{"formula": "IrS2", "sg": "R-3m", "xc": "DFT-LDA", "unit cell volume (hexagonal axes, 9 atoms) [Å³]": 158.0}
{"formula": "monoclinic Si5GeP8", "sg": "Pm, monoclinic", "xc": "PET-OMat-S (machine-learned potential)", "unit cell volume [Å³]": 289.3, "number of formula units Z": 1}
{"formula": "rhombohedral CoPd2Ni", "sg": "R3m, rhombohedral", "xc": "r2SCAN meta-GGA", "unit cell volume (hexagonal axes, 24 atoms) [Å³]": 314.1}
{"formula": "triclinic BaPt2O4", "sg": "P-1, triclinic", "xc": "r2SCAN meta-GGA", "unit cell volume (Z = 2) [Å³]": 201.5, "volume per atom [Å³]": 14.39}